Computed values

WSc2O6 (space group P42/mnm); r2SCAN; Fröhlich α (electrons): 3.32; electron polaron stabilization energy: 299 meV; polaron effective mass m*_p (electron): 5.0 m0; hole Fröhlich parameter α_h: 3.12; E_bind of the hole polaron: 281 meV; polaron mass for holes: 4.1 m0
CdZnTe2 (space group Cm); r2SCAN+rVV10 and r2SCAN; Fröhlich α (electrons): 0.284; electron polaron stabilization energy: 6.4 meV; polaron effective mass m*_p (electron): 0.11 m0; hole Fröhlich parameter α_h: 0.604; E_bind of the hole polaron: 14 meV; average LO phonon energy: 22 meV
AlGa2ScO6 (space group C2/c); r2SCAN; Fröhlich α (electrons): 1.58; electron polaron stabilization energy: 128 meV; polaron effective mass m*_p (electron): 0.53 m0; hole Fröhlich parameter α_h: 4.10; E_bind of the hole polaron: 345 meV; average LO phonon energy: 79 meV
Mg4P6ON12 (space group I-43m); r2SCAN; Fröhlich α (electrons): 1.36; electron polaron stabilization energy: 138 meV; polaron effective mass m*_p (electron): 0.81 m0; hole Fröhlich parameter α_h: 3.49
Sn3PtS8 (space group R-3m); r2SCAN+rVV10 and r2SCAN; Fröhlich α (electrons): 0.783; electron polaron stabilization energy: 24 meV; polaron effective mass m*_p (electron): 0.53 m0; hole Fröhlich parameter α_h: 1.26; E_bind of the hole polaron: 40 meV; polaron mass for holes: 1.4 m0
WS2 (space group P-6m2); r2SCAN+rVV10 and r2SCAN; Fröhlich α (electrons): 0.002; electron polaron stabilization energy: 0.11 meV; polaron effective mass m*_p (electron): 0.58 m0; hole Fröhlich parameter α_h: 0.003; E_bind of the hole polaron: 0.12 meV; polaron mass for holes: 0.73 m0
HgK6Se4 (space group P63mc); r2SCAN+rVV10 and r2SCAN; Fröhlich α (electrons): 1.80; electron polaron stabilization energy: 38 meV; polaron effective mass m*_p (electron): 0.44 m0; hole Fröhlich parameter α_h: 4.39; E_bind of the hole polaron: 97 meV; average LO phonon energy: 21 meV
CdAg2SiSe2S2 (space group Fmm2); r2SCAN; Fröhlich α (electrons): 0.497; electron polaron stabilization energy: 13 meV; polaron effective mass m*_p (electron): 0.18 m0; hole Fröhlich parameter α_h: 1.18; E_bind of the hole polaron: 31 meV; polaron mass for holes: 1.0 m0
Y5La3O12 (space group P1); r2SCAN; Fröhlich α (electrons): 2.16; electron polaron stabilization energy: 153 meV; polaron effective mass m*_p (electron): 0.98 m0; hole Fröhlich parameter α_h: 6.11; average LO phonon energy: 69 meV
Au2O(SeO3)2 (space group Pba2); r2SCAN+rVV10 and r2SCAN; Fröhlich α (electrons): 0.848; electron polaron stabilization energy: 60 meV; polaron effective mass m*_p (electron): 1.2 m0; average LO phonon energy: 71 meV
Sn3GeO5 (space group P21); r2SCAN; Fröhlich α (electrons): 2.56; electron polaron stabilization energy: 97 meV; polaron effective mass m*_p (electron): 1.4 m0; hole Fröhlich parameter α_h: 2.70; E_bind of the hole polaron: 101 meV; polaron mass for holes: 1.5 m0
AlTe (space group P63/mmc); r2SCAN+rVV10 and r2SCAN; Fröhlich α (electrons): 0.292; electron polaron stabilization energy: 10 meV; polaron effective mass m*_p (electron): 0.47 m0; hole Fröhlich parameter α_h: 0.355; E_bind of the hole polaron: 13 meV; polaron mass for holes: 0.43 m0